First-principles data

With r2SCAN, we obtain for β-BeO (non-spin-polarized) a ρ_calc of 2.92 g/cc and a cohesive energy of 6.28 eV per atom. In experiments on BeO (P63mc), the cohesive energy is 6.09 eV per atom. In experiments on BeO (β, tetragonal, P42/mnm), the density is 2.69 g/cm³ (theoretical density, high-temperature phase). Calculations on Au3Rh2Y3 (P4/mmm, tetragonal) with r2SCAN yield a ρ_calc of 10.93 g/cc, a signed distance to the hull of all other phases (positive above) of 138 meV/atom, a cohesive energy of 4.92 eV per atom and a total DOS at the Fermi energy of 0.65 per eV per atom. With r2SCAN, we obtain for Cr2GeO5 (C2/c, monoclinic) a ρ_calc of 5.44 g/cc, a signed distance to the hull of all other phases (positive above) of 50 meV/atom and a cohesive energy of 5.29 eV per atom. Calculations on CaCu2O2 (I41/amd, tetragonal) with r2SCAN yield a ρ_calc of 5.07 g/cc, a signed distance to the hull of all other phases (positive above) of 71 meV/atom and a cohesive energy of 4.65 eV per atom. Calculations on PbCrO4 (I41/a) with r2SCAN yield a ρ_calc of 6.40 g/cc, a signed distance to the hull of all other phases (positive above) of 9 meV/atom and a cohesive energy of 4.70 eV per atom. Experiment gives PbCrO4 (P21/c) a cohesive energy of 2519.2 kJ/mol (standard enthalpy of atomisation at 298 K). Experiment gives PbCrO4 (monoclinic, P21/c) a density of 6.12 g/cm³ (288 K). Calculations on BrCl3GeMg2Se (P-3m1, trigonal) with r2SCAN yield a ρ_calc of 3.10 g/cc, a signed distance to the hull of all other phases (positive above) of 27 meV/atom and a cohesive energy of 3.45 eV per atom. With r2SCAN, we obtain for ZrFe5 (F-43m) a ρ_calc of 7.567 g/cc, a ⟨d_NN⟩ of 2.564 angstrom, a cell parameter a of 6.877 angstrom and a mean bond length at the Fe site for 6-fold coordination of 2.515 angstrom. Calculations on GdCo2CmO6 (Pmc21) with r2SCAN+U yield a ρ_calc of 9.56 g/cc, a total magnetic moment of 0.00 μB per formula unit and a formation energy per atom including spin-orbit coupling of -2.467 eV per atom. With r2SCAN, we obtain for BaO9Si4 (C2/m, monoclinic) a ρ_calc of 3.21 g/cc, a signed distance to the hull of all other phases (positive above) of 16 meV/atom and a cohesive energy of 6.40 eV per atom. With r2SCAN+rVV10, we obtain for Ni3BiN (Cmcm) a ρ_calc of 10.02 g/cc, a signed distance to the hull of all other phases (positive above) of 181 meV/atom, a cohesive energy of 4.24 eV per atom and a total DOS at the Fermi energy of 0.52 per eV per atom. Calculations on Rb2SnAs2O6 (P-3m1) with r2SCAN+rVV10 yield a ρ_calc of 4.97 g/cc, a signed distance to the hull of all other phases (positive above) of 14 meV/atom and a cohesive energy of 4.32 eV per atom. Calculations on AgInPo4Zn2 (I-42m, tetragonal) with r2SCAN+rVV10 yield a ρ_calc of 7.30 g/cc and a cohesive energy of 2.56 eV per atom. With r2SCAN, we obtain for Th3Cu4Si4 (Immm) a ρ_calc of 8.69 g/cc, a signed distance to the hull of all other phases (positive above) of -27 meV/atom, a cohesive energy of 5.40 eV per atom and a total DOS at the Fermi energy of 0.49 per eV per atom. With r2SCAN+rVV10, we obtain for Ga2PdS4 (Cmmm, orthorhombic) (non-spin-polarized) a ρ_calc of 4.68 g/cc, a cohesive energy of 3.81 eV per atom and a total DOS at the Fermi energy of 0.061 per eV per atom. Calculations on amorphous Al92Hf8 oxynitride with 50% N with r2SCAN+rVV10 (remark: a learned potential made the glass) yield a density d of 3.79 g/cc. With r2SCAN+rVV10, we obtain for orthorhombic Cl3KMg a ρ_calc of 2.39 g/cc, a signed distance to the hull of all other phases (positive above) of 10 meV/atom and a cohesive energy of 3.62 eV per atom. Measurements on it find a density of 2.34 g/cm³ (orthorhombic perovskite, single crystal, direct density measurement). With r2SCAN+rVV10, we obtain for amorphous Zn63In37 oxide (remark: a learned potential made the glass) a density d of 6.09 g/cc. With r2SCAN, we obtain for Au5Sn2Sr (Immm, orthorhombic) a ρ_calc of 11.9 g/cc. With r2SCAN+rVV10, we obtain for Np3Te4 (I-43d, cubic) a ρ_calc of 9.63 g/cc, a cohesive energy of 4.89 eV per atom and a total DOS at the Fermi energy of 0.56 per eV per atom. Calculations on AgBHg2S4 (I-4, tetragonal) with r2SCAN yield a ρ_calc of 6.45 g/cc, a signed distance to the hull of all other phases (positive above) of 49 meV/atom and a cohesive energy of 2.98 eV per atom. With r2SCAN, we obtain for N6TiW3 (P63/mcm, hexagonal) a ρ_calc of 10.24 g/cc, a cohesive energy of 6.46 eV per atom and a total DOS at the Fermi energy of 0.14 per eV per atom. Calculations on V6MoFe (Cmmm) with r2SCAN yield a ρ_calc of 7.23 g/cc. Calculations on AgFe2Ge (P3, trigonal) with r2SCAN yield a ρ_calc of 8.48 g/cc, a signed distance to the hull of all other phases (positive above) of 36 meV/atom, a cohesive energy of 4.03 eV per atom and a total DOS at the Fermi energy of 0.37 per eV per atom. Calculations on Sc3Se2Si (C2/m, monoclinic) with r2SCAN yield a ρ_calc of 4.32 g/cc, a signed distance to the hull of all other phases (positive above) of -4 meV/atom, a cohesive energy of 5.17 eV per atom and a total DOS at the Fermi energy of 0.33 per eV per atom. Calculations on Er4Sb3Se (I4/mmm, tetragonal) with r2SCAN+rVV10 yield a ρ_calc of 8.54 g/cc, a signed distance to the hull of all other phases (positive above) of 2 meV/atom and a total DOS at the Fermi energy of 0.22 per eV per atom. With r2SCAN+rVV10, we obtain for amorphous Si72Ge20Ti8 oxide (remark: a learned potential made the glass) a volumetric mass density of 2.540 g/cc, an E-modulus of 58.998 GPa, a mean cationic coordination number ⟨CN⟩ of 4.025, an average bond length of 1.663 angstrom and a formation energy of -2.737 eV per atom. With r2SCAN+rVV10, we obtain for glassy Sn0.75Al0.17Ga0.08O1.88 (remark: a learned potential made the glass) a volumetric mass density of 6.189 g/cc, an E-modulus of 142.970 GPa, a mean cationic coordination number ⟨CN⟩ of 5.683, an average bond length of 2.028 angstrom and a formation energy of -1.975 eV per atom. Calculations on Ag2BeGeSe4 (I-4, tetragonal) with r2SCAN+rVV10 yield a ρ_calc of 5.62 g/cc, a signed distance to the hull of all other phases (positive above) of 12 meV/atom and a cohesive energy of 3.53 eV per atom. Calculations on NdScTe3 (Pnma, orthorhombic) with r2SCAN+rVV10 yield a ρ_calc of 6.27 g/cc and a signed distance to the hull of all other phases (positive above) of 162 meV/atom. Calculations on Al7As3N2P2 (R3m, rhombohedral) with r2SCAN yield a ρ_calc of 3.254 g/cc, a ⟨d_NN⟩ of 2.200 angstrom, a cell parameter a of 3.722 angstrom, a c-axis lattice parameter of 64.25 angstrom and a mean distance d_avg of the 4 nearest atoms from the N site of 2.124 angstrom. Calculations on As16Bi31MoS32 (Pm, monoclinic) with r2SCAN+rVV10 yield a ρ_calc of 7.14 g/cc, a signed distance to the hull of all other phases (positive above) of 39 meV/atom and a cohesive energy of 3.20 eV per atom. With PBEsol, we obtain for Co2LiV (Fm-3m, cubic) a ρ_calc of 6.95 g/cc, a signed distance to the hull of all other phases (positive above) of 139 meV/atom and a total DOS at the Fermi energy of 0.25 per eV per atom.